1. Co2Hf3Sc [Fmm2]: CHGNet 0.3.0 (machine-learned potential) cell volume 430.4 Å³, number of atoms in the cell 24